First-principles data

* monoclinic Nb5 Ni9 Ti1 (Cm, #8): r²SCAN+rVV10 density of states within about 0.4 eV of the Fermi energy 0.918 states/eV per atom, formation energy referenced to the C2/m phases of Ti2Ni3 and Nb2Ni3 1.128 meV atom⁻¹
* orthorhombic Sc1 Ta1 Zr14 (Amm2, #38): r2SCAN ω_p 2.19 eV, √⟨v_F²⟩ 1.93 ×10⁵ m/s, ρ_0λ product 21.7 ×10⁻¹⁶ Ω m², ω_p,min 1.59 eV, largest intraband plasma frequency 2.44 eV, product of bulk resistivity and mean free path (ρ_0λ) along the optimal axis 16.7 ×10⁻¹⁶ Ω m²
* tetragonal Au1 Hf1 Pd1 Zr1 (P4mm, #99): r2SCAN ρλ along the worst axis 16.3 ×10⁻¹⁶ Ω m²
* trigonal iron(III) chloride (FeCl3) (P312, #149): r²SCAN+U+rVV10 electron affinity of the monolayer 5.87 eV, net magnetic moment of the monolayer 5 μB per formula unit, monolayer thickness excluding van der Waals radii 2.74 Å, layer strain upon isolation from the bulk 0.3 %, center-to-center distance between adjacent layers in the bulk 5.80 Å, shortest interlayer contact 3.58 Å
* hexagonal B3 Ni2 (P63/mmc, #194): MACE-MPA-0 (machine-learned potential) (remark: doubtful: it relaxed to a cell whose proportions differ from the given one's by over 8%) shear modulus (VRH average) 46.76 GPa, E_Hill 128.5 GPa, stiffness matrix element C11 171.3 GPa, stiffness matrix element C12 144.0 GPa, stiffness matrix element C13 174.1 GPa, stiffness matrix element C33 335.9 GPa
* tetragonal Co1 Ru3 Ti3 W1 (P4mm, #99): r2SCAN stiffness matrix element C13 160.4 GPa, stiffness matrix element C33 379.2 GPa, stiffness matrix element C44 106.1 GPa, largest single-site spin moment (m_max) 1.753 μ_B, VRH Poisson's ratio 0.293, speed of sound (longitudinal, polycrystalline) 6.175 km/s
* Ti4V4Mo3 (C2/m): r2SCAN net spin moment 0.0 Bohr magnetons per atom
* CuAu-ordered InGaP2 (P-4m2), P on Ga's site: HSE06 ZPL position for hole capture by a center of charge +1 0.97 eV, reorganisation energy λ for hole capture by a centre of charge +1 0.40 eV, average phonon energy ⟨ħω⟩ for hole trapping at a defect of charge +1 34 meV, lower bound on the Huang–Rhys factor S for hole capture in charge state +1 11.9, classical nonradiative hole-trapping barrier (defect charge +1 before capture) 0.20 eV, luminescence peak if a centre of charge +1 captures a hole radiatively 0.57 eV
* ZrFeRhAl (F-43m): HSE06 ε_∞ 32.6, refractive index n 5.71, optical birefringence 0.000, reflectivity below the band gap 0.493, electronic dipole polarizability 12.9 Å³ per formula unit
* hexagonal In3 La1 Ni2 (P6/mmm, #191): r2SCAN ω_p 2.90 eV, √⟨v_F²⟩ 3.93 ×10⁵ m/s, ρ_0λ product 25.6 ×10⁻¹⁶ Ω m², ω_p,min 2.67 eV, largest intraband plasma frequency 3.31 eV, product of bulk resistivity and mean free path (ρ_0λ) along the optimal axis 20.8 ×10⁻¹⁶ Ω m²
* orthorhombic Co2 In1 Sm1 (Pmma, #51): r2SCAN mean Bader atomic volume of samarium 19.5 Å^3, mean Bader atomic volume of cobalt 14.4 Å^3, mean Bader atomic volume of indium 26.5 Å^3
* hexagonal As1 Pt2 (P63/mmc, #194): r2SCAN NN Pt–As separation 2.50 Å
* Lu6Ge4O17 (P2/c), Lu migration by the vacancy mechanism, charge: 3, path: the easiest: HSE06 on a learned potential's paths migration energy 1.73 eV
* PdSb3 (Im-3): r2SCAN heat of formation -0.2 eV/atom
* orthorhombic Ir1 Sc2 Zr1 (Cmcm, #63), iridium-193 Mössbauer spectra: r2SCAN chemical isomer shift of Ir relative to iridium metal 2.64 mm/s
* monoclinic Co1 La4 N1 (C2/m, #12): r²SCAN+rVV10 heat of formation -0.5 eV/atom